Simulation summary

r2SCAN meta-GGA gives tetragonal La6InGa (space group P4/mmm) a N_5d(E_F) of La in states/(eV·La atom) of 1.26, a N_4f(E_F) of La in states/(eV·La atom) of 0.14, a N_5s(E_F) of In in states/(eV·In atom) of 0.008, a N_5p(E_F) of In in states/(eV·In atom) of 0.64, a N_4s(E_F) of Ga in states/(eV·Ga atom) of 0.008 and a N_4p(E_F) of Ga in states/(eV·Ga atom) of 0.67. r2SCAN meta-GGA predicts that cubic Ba2ErSbO6 (space group Fm-3m) has a Ba 5p orbital occupancy per atom of 5.9, a normalized first moment of the occupied Ba 5p projected density of states about the VBM of -10.57 eV, an Er 5d orbital occupancy per atom of 1.4, a normalized first moment of the occupied Er 5d projected density of states about the VBM of -2.51 eV, a Sb 5s orbital occupancy per atom of 0.7 and a normalized first moment of the occupied Sb 5s projected density of states about the VBM of -7.29 eV.